| Crystal | Space group | Method | DOS at the Fermi level [per eV per atom] |
|---|---|---|---|
| CaCuGa4 | Cmcm | DFT-r2SCAN | 0.24 |
| tetragonal AlScSi2 | I-4m2, No. 119 | DFT-r2SCAN | 0.36 |
| tetragonal In3AgCa4 | P4/mmm, No. 123 | DFT-r2SCAN | 0.48 |
| orthorhombic Hf3B3C | Cmcm, No. 63 | DFT-r2SCAN | 0.25 |
| orthorhombic Bi2Sc5As2 | Cmce, No. 64 | DFT-r2SCAN | 0.60 |
| orthorhombic BiGaSr | Pnma, No. 62 | r2SCAN+rVV10 | 0.079 |
| monoclinic Ni3Y2Si2 | C2/m, No. 12 | DFT-r2SCAN | 0.65 |
| hexagonal ZrI3 (zirconium triiodide) | P63/mcm, No. 193 | r2SCAN+rVV10 | 0.35 |